Computed values

PdMo4Nb3 (Im-3m, no. 229) by rev-vdW-DF2 → unit cell volume 259.8 Å³, number of atoms in the cell 16, volume per atom 16.24 Å³
AlGa3As3N (Pmm2, no. 25) by HSE06 hybrid DFT → unit cell volume 153.3 Å³, number of atoms in the cell 8
Pt3SnZrSe10 (P3m1, no. 156) by GFN1-xTB (tight binding) (remark: doubtful: it relaxed to a cell whose proportions differ from the given one's by over 8%) → unit cell volume 299.9 Å³, number of formula units Z 1, volume per atom 19.99 Å³
Fe3PdCo3 (R3, no. 146) by DFT (PBEsol) → unit cell volume (hexagonal axes) 241.7 Å³, number of atoms in the cell 21
Pd2NpSb2 (I4/mmm, no. 139) by DFT (PBE) → unit cell volume (Z = 2) 225.8 Å³, volume per atom 22.58 Å³
GeWO5 (Ima2, no. 46) by r²SCAN+rVV10 → unit cell volume (28 atoms) 370.7 Å³, volume per atom 13.24 Å³
Mg3CdN (Pm-3m) by DFT (PBEsol) → unit cell volume (5 atoms) 80.96 Å³
Y3PdLi2 (P4/mmm) by r2SCAN meta-GGA → unit cell volume 145.8 Å³, number of atoms in the cell 6
SiS2 (Pnnm, no. 58) by DFT-LDA → unit cell volume 97.13 Å³, number of formula units Z 2
W2Ta3B4C3 (P-6m2, no. 187) by r2SCAN meta-GGA → unit cell volume (Z = 1) 118.1 Å³
AuEuSb (P6_3/mmc, no. 194) by r²SCAN+rVV10 → unit cell volume 157.4 Å³, number of atoms in the cell 6, volume per atom 26.23 Å³
Ga3LaMg4 (P4/mmm, no. 123) by PET-MAD-S 1.6 (machine-learned potential) → unit cell volume 179.7 Å³, number of atoms in the cell 8